MgMn2Ru [F-43m, cubic] / r2SCAN meta-GGA / unit cell volume: 237.3 Å³ / number of formula units Z: 4